SnGe2SiO8 [P2/m] was studied in GGA-PBEsol, where its unit-cell volume equals 116.2 Å³ and its number of atoms in the cell equals 12. InSbSe3 [C2/m] was studied in r²SCAN+D3(BJ), where its volume of the unit cell equals 522.0 Å³, its number of atoms in the cell equals 20 and its volume per atom equals 26.10 Å³. PtNiMn2Sb2 [R3m] was studied in r²SCAN, where its volume of the unit cell (hexagonal axes) equals 333.4 Å³ and its number of atoms in the cell equals 18. Within r²SCAN, Zn4In2O7 [P63/mmc] is found to have a unit-cell volume of 328.1 Å³, a number of atoms in the cell of 26 and a volume per atom of 12.62 Å³. Within MACE-MPA-0 (machine-learned potential), TaMn2B [Cmcm] is found to have a volume of the unit cell of 179.4 Å³ and a number of formula units Z of 4. Within GGA-PBEsol, ferrous sulfate [Pmn2_1] (remark: not the ground state) is found to have a volume of the conventional unit cell (12 atoms) of 131.4 Å³. Al3Mn2Os [P4/mmm] was studied in GGA-PBEsol, where its cell volume V equals 77.55 Å³ and its number of atoms in the cell equals 6. Cs2AuInI6 [P4/mmm] was studied in GGA-PBE, where its unit cell volume equals 431.6 Å³, its number of formula units Z equals 1 and its volume per atom equals 43.16 Å³. Within revTPSS, diaspore (aluminum oxyhydroxide) is found to have a unit cell volume of 119.8 Å³, a number of atoms in the cell of 16 and a volume per atom of 7.490 Å³. Within DFT-LDA, celestine (strontium sulfate) is found to have a conventional cell volume of 289.7 Å³ and a number of atoms in the cell of 24. Within r²SCAN, Al4PAs2Sb [R3m] is found to have a volume of the unit cell (hexagonal axes) of 571.2 Å³, a number of formula units Z of 3 and a volume per atom of 23.80 Å³. V9Te8 [Pm] was studied in r²SCAN, where its unit-cell volume equals 394.4 Å³, its number of atoms in the cell equals 17 and its volume per atom equals 23.20 Å³. Within DFT-LDA, Ru2MoHfN2 [P4mm] is found to have a volume of the unit cell of 72.60 Å³, a number of formula units Z of 1 and a volume per atom of 12.10 Å³. Within r²SCAN, Ag2PbO2 [C2/c] is found to have a volume of the unit cell (20 atoms) of 353.6 Å³. Within r²SCANh, InNa5Te3 [P2_1/c] is found to have a unit cell volume of 1142 Å³ and a number of atoms in the cell of 36. Zn3Hg2S5 [R3m] was studied in PET-OMat-S (machine-learned potential), where its conventional cell volume (hexagonal axes) equals 682.6 Å³ and its number of formula units Z equals 3. Within r²SCAN, Ti2Zn3MgO8 [P222_1] is found to have a volume of the unit cell (28 atoms) of 299.6 Å³. Within PET-MAD-S 1.6 (machine-learned potential), GaCd2AgTe4 [Pm] is found to have a unit cell volume (Z = 1) of 266.4 Å³. Within RPBE, Ta2K3AsSe11 [Cc] (remark: it relaxed far from the starting structure) is found to have a unit cell volume (68 atoms) of 2311 Å³ and a volume per atom of 33.99 Å³. Within r²SCAN, V3W2Mo [Cmmm] is found to have a volume of the conventional unit cell of 348.7 Å³ and a number of formula units Z of 4. Y4SeS3 [Pm-3m] was studied in r²SCAN, where its unit cell volume equals 174.6 Å³ and its number of formula units Z equals 1. Within GGA-PBEsol, Mg2HgZnSe4 [P-4m2] is found to have a unit cell volume (8 atoms) of 206.5 Å³. Within r²SCAN, Os3TiZrSc [P4mm] is found to have a volume of the conventional unit cell of 97.14 Å³ and a number of formula units Z of 1. Within PET-MAD-S 1.6 (machine-learned potential), Hg2ZnMgSTe3 [Amm2] is found to have a unit cell volume of 490.9 Å³, a number of formula units Z of 2 and a volume per atom of 30.68 Å³.